First-principles data

When BiLuO₃ in Pnma, #62 (temp. 300 K) is calculated with r2SCAN, the κL is 4.9 W/(m K), the lattice thermal conductivity κ_pure of isotopically pure material is 4.9 W/(m K), the lattice thermal conductivity including grain-boundary scattering (100 nm grains) is 3.4 W/(m K), the phonon thermal diffusivity is 2.0 mm²/s, the isochoric volumetric heat capacity is 2.45 MJ/(m³ K) and the heat-capacity-weighted anharmonic phonon linewidth as a percentage of frequency is 2.4.
When Ag₃MnSe₄ in I4̄2m, #121 (moments aligned ferromagnetically) is calculated with LDA (remark: doubtful: it includes the strain energy of another functional's geometry), the ΔHf is 0.05 eV/atom.